Simulation summary

GGA-PBEsol run on monoclinic Ag4PbGeSe2Te4 in Cm finished: volume of the unit cell = 668.4 Å³, number of atoms in the cell = 24